Simulation summary

| Formula | Space group | Theory | Remark | Result |
|---|---|---|---|---|
| H₄PdSr₂ | I4/mmm, #139 | PBEsol | - | unit-cell volume 200.9 Å³; number of formula units Z 2 |
| Cd₂S₂SeZn | Cm, #8 | Stillinger-Weber (force field) | - | unit-cell volume 288.3 Å³; number of formula units Z 2 |
| Ca₂OSe | P4/mmm, #123 | MACE-MPA-0 (machine-learned potential) | - | unit-cell volume 83.48 Å³; number of formula units Z 1 |
| BeCdP₄Si₂ | I-4, #82 | r²SCAN | - | unit-cell volume (Z = 2) 302.1 Å³ |
| elemental iron | Fm-3m, #225 | r²SCAN | doubtful | unit-cell volume (4 atoms) 39.73 Å³; volume per atom 9.931 Å³ |
| CuHO₅STl | P2₁/m, #11 | r2SCAN+U+rVV10 | - | unit-cell volume (18 atoms) 225.2 Å³ |
| Ba₂(O₂)₂·H₂O | Fmm2, #42 | r²SCAN | - | unit-cell volume (Z = 4) 527.8 Å³ |
| Ge₂N₆Sr₅ | C2/c, #15 | r2SCAN+rVV10 | - | unit-cell volume 898.0 Å³; number of formula units Z 4; volume per atom 17.27 Å³ |
| CGePb₈ | R3m, #160 | HSE06 | - | unit-cell volume (hexagonal axes, Z = 3) 1045 Å³ |
| C₂Na₂Pt | P-3m1, #164 | LDA | - | unit-cell volume 85.88 Å³; number of formula units Z 1 |
| CaO₂Sr | P4/mmm, #123 | r²SCAN | - | unit-cell volume 62.36 Å³; number of formula units Z 1 |
| CsCl-type silver monoiodide | - | PBE+D3(BJ) | - | unit-cell volume 53.64 Å³; number of formula units Z 1 |
| trirutile zinc antimonate | - | r2SCAN+rVV10 | - | unit-cell volume (18 atoms) 202.1 Å³ |
| AlC₂Hf₃Ta₂ | P3m1, #156 | PBEsol | - | unit-cell volume (8 atoms) 126.4 Å³ |
| MgNbRh₂ | P4/mmm, #123 | TM | - | unit-cell volume (Z = 1) 61.04 Å³ |
| MnZn₅Zr₆ | Immm, #71 | PBEsol | - | unit-cell volume 419.4 Å³; number of formula units Z 2 |
| Cu₃HgSe₄ | P-43m, #215 | r²SCAN | - | unit-cell volume (Z = 1) 177.2 Å³ |
| CdHg₃MgTe₅ | Imm2, #44 | LDA | - | unit-cell volume 666.5 Å³; number of formula units Z 2 |
| orthorhombic SiSe2 | Ibam | LDA | doubtful: it relaxed to a cell whose proportions differ from the given one's by over 8% | unit-cell volume 304.4 Å³; number of formula units Z 4 |
| C₃H₇ClN₈ | P-1, #2 | r2SCAN+rVV10 | - | unit-cell volume (38 atoms) 354.9 Å³ |
| V4OsSi3 | P-4m2 | r²SCAN | - | unit-cell volume 101.8 Å³; number of formula units Z 1 |
| Al₂CuRh | P2/m, #10 | PBE | - | unit-cell volume 55.97 Å³; number of atoms in the cell 4 |
| CGeLi₄S₆ | Cm, #8 | RPBE | - | unit-cell volume 524.1 Å³; number of formula units Z 2; volume per atom 21.84 Å³ |
| ordered Ba₀.₅Sr₀.₅TiO₃ | Fm-3m, #225 | PBE+U | - | unit-cell volume 506.5 Å³; number of atoms in the cell 40 |
| Ba₂O₄V | I4/mmm, #139 | PBEsol | - | unit-cell volume (Z = 2) 201.7 Å³; volume per atom 14.41 Å³ |
| Ba₃O₂P₂Se₆ | P-3m1, #164 | MS1 | - | unit-cell volume (13 atoms) 375.9 Å³ |
| ringwoodite (dimagnesium silicate) | - | OFR2 | - | unit-cell volume 523.2 Å³; number of formula units Z 8 |
| Ge₂NbTi | Cmmm, #65 | MACE-MPA-0 (machine-learned potential) | - | unit-cell volume (8 atoms) 132.5 Å³; volume per atom 16.56 Å³ |
| In2Ga2PSb3 | P-4m2 | PET-OMat-S (machine-learned potential) | - | unit-cell volume 245.1 Å³; number of formula units Z 1 |
| bcc elemental ruthenium | - | EAM (force field) | - | unit-cell volume (2 atoms) 26.75 Å³ |
| carbon diselenide | Pnma, #62 | HSE06+D3 | - | unit-cell volume (Z = 4) 400.1 Å³ |
| In₂La₄Ru | P2₁/m, #11 | r²SCAN | - | unit-cell volume 432.0 Å³; number of atoms in the cell 14 |